Computed values

Formula, Space group, Case, Functional, Remark, Result
CsNa8B21O36, "I-4, no. 82", "vacant Cs site (Va_Cs), in the growth that favours it most", r2SCAN with HSE06 band edges, further charges may be stable, defect formation energy at mid-gap 0.57 eV
C2/m AlWO4(20-1) on P42/mnm TiO2(110), -, -, r2SCAN+rVV10 with HSE06 band edges, -, valence-band edge of the film above that of the substrate 0.780 eV; conduction-band edge of the film above that of the substrate -0.265 eV
KZn2(BO3)Cl2, R32, -, DFT-r2SCAN, -, magnitude of the Zn quadrupole coupling constant 1.50 MHz; highest nuclear quadrupole resonance frequency of zinc 0.449 MHz; principal component of the electric field gradient at the boron site 2.57 ×10²¹ V/m²; (Vxx − Vyy)/Vzz at the B site 0.00; magnitude of the B quadrupole coupling constant 2.52 MHz; highest nuclear quadrupole resonance frequency of boron 1.26 MHz
KCuZnTiSe3S, "Ama2, no. 40", -, DFT-HSE06, -, calculated lowest direct bandgap 2.49 eV
Rb2SmTmO4, "P2/m, no. 10", -, DFT-r2SCAN, 4f levels left out, E_hull 11 meV per atom; crystallographic density Dx 6.67 g/cm³
ZrAgAuZn, "F-43m, no. 216", -, DFT-r2SCAN, -, per-atom electron population of the occupied Zn(3d) states 10; DOS-weighted average of E − EF over occupied Zn 3d states -7.39 eV
Tl2CaMnCl6, "R-3, no. 148", -, DFT-HSE06, -, magnitude of the largest Mn magnetic moment within atomic spheres 4.49 Bohr magnetons
Hf2NiRu, "P4/mmm, no. 123", -, DFT-r2SCAN, -, partial DOS of Hf 5d states at EF per eV and Hf atom 0.54; partial DOS of Ni 3d states at EF per eV and Ni atom 0.61; partial DOS of Ru 4d states at EF per eV and Ru atom 0.20
PbZnSeTe, "P3m1, no. 156", -, HSE06@PBE, -, calculated minimum vertical band gap 1.565 eV
AgAu2Sc6Ga3O15, Cm, -, DFT-r2SCAN, -, crystallographic density Dx 6.12 g/cm³; energy above the lowest-energy combination of other phases 12 meV per atom; cohesive energy 5.86 eV/atom
YCu3O4, "Pm-3n, no. 223", -, DFT-r2SCAN, -, net spin moment 0.00 Bohr magnetons per atom
orthorhombic LaInO3, Pnma, interstitial Br, DFT-r2SCAN, with one O atom pushed out of its site, relaxation volume of one Br interstitial 27.6 Å³
In0.8125Al0.1875As0.5P0.5/InP heterojunction on a (001) InP substrate, -, -, HSE06+SOC, -, conduction-band edge of the second layer above that of the first layer -0.024 eV; valence-band edge of the first layer above that of the second layer 0.163 eV; calculated band gap Eg of the first layer 1.245 eV; calculated band gap Eg of the second layer 1.384 eV
tau-manganese aluminum, -, -, DFT-r2SCAN, without LO-TO splitting, top zone-centre optical mode 319 cm-1
Sr2RuTlO6, Fm-3m, -, DFT-PBEsol, not the ground state, minimum optical phonon frequency ω_min at the Γ point (imaginary modes negative) -214.3 cm-1
Cs2Sb, "Pnma, no. 62", -, HSEsol, -, calculated lowest direct bandgap 0.84 eV